Computed values

SrAgAs in #194 | r2SCAN | cell volume 149.5 Å³ | number of atoms in the cell 6
NaLaMg2Pb2 in #129 | r2SCAN | cell volume 350.5 Å³ | number of atoms in the cell 12